Simulation summary

crystal  space group  method  effective density of valence states at 300 K [per cm³]  distance to the next valence band of its spin [eV]  distance to the valence top of the other spin [eV]
EuF₃ (europium fluoride)  Pnma, no. 62  r²SCAN  9.8e+20  0.00  1.13
C₁₂H₂₄B₂F₈GdNa₅O₂₁  R32, no. 155  r2SCAN+rVV10  1.6e+21  0.00  0.00
Eu2SeI2  R-3m  r2SCAN+rVV10  3.3e+20  0.00  2.53
MgFeCrO₄ (magnesium iron chromium oxide)  Imma, no. 74  r2SCAN+U  3.2e+19  0.20  0.54